DFT results

[r2SCAN] Pt2RhSi (Fmmm): unscreened plasma energy of free electrons = 3.40 eV, least unscreened plasma energy over polarisations = 3.04 eV, lowest plasmon = 18.46 eV, sunlight absorbed by an opaque piece = 40 %, daylight through a 10 nm film = 16 %, width of hyperbolic range = 0.00 eV
[r²SCAN+rVV10] CaPdSb2 (Cmcm, No. 63): unscreened plasma energy of free electrons = 4.85 eV, least unscreened plasma energy over polarisations = 2.59 eV, lowest plasmon = 14.02 eV, plasmonic quality −ε1/ε2 at 633 nm = 0.08, sunlight absorbed by an opaque piece = 43 %, daylight through a 10 nm film = 38 %
[r2SCAN] Ca2Au3InGe4 (P-4m2, No. 115): unscreened plasma energy of free electrons = 4.23 eV, least unscreened plasma energy over polarisations = 2.88 eV, lowest plasmon = 13.51 eV, sunlight absorbed by an opaque piece = 43 %, daylight through a 10 nm film = 24 %, width of hyperbolic range = 0.00 eV
[r2SCAN] Hf3IrSi3 (C2/m, No. 12): unscreened plasma energy of free electrons = 2.74 eV, least unscreened plasma energy over polarisations = 2.57 eV, lowest plasmon = 19.59 eV, sunlight absorbed by an opaque piece = 48 %, daylight through a 10 nm film = 25 %, width of hyperbolic range = 0.00 eV
[r2SCAN] LaFeAl5 (P4/mmm): unscreened plasma energy of free electrons = 2.68 eV, least unscreened plasma energy over polarisations = 2.61 eV, lowest plasmon = 14.76 eV, plasmonic quality −ε1/ε2 at 633 nm = 0.05, sunlight absorbed by an opaque piece = 41 %, daylight through a 10 nm film = 20 %
[r2SCAN] ScHf3Ga12 (P4mm, No. 99): unscreened plasma energy of free electrons = 4.77 eV, least unscreened plasma energy over polarisations = 3.56 eV, lowest plasmon = 14.96 eV, sunlight absorbed by an opaque piece = 38 %, daylight through a 10 nm film = 11 %, width of hyperbolic range = 0.00 eV
[r2SCAN] Y3ScO (Pm-3m): unscreened plasma energy of free electrons = 2.42 eV, lowest plasmon = 8.03 eV, sunlight absorbed by an opaque piece = 46 %, daylight through a 10 nm film = 32 %, mean interband ε2 from 800 to 2500 nm = 30
[r2SCAN] Sr2Rh4Sb3 (Cmce, No. 64): unscreened plasma energy of free electrons = 3.00 eV, least unscreened plasma energy over polarisations = 2.49 eV, lowest plasmon = 14.15 eV, plasmonic quality −ε1/ε2 at 633 nm = 0.05, sunlight absorbed by an opaque piece = 44 %, daylight through a 10 nm film = 33 %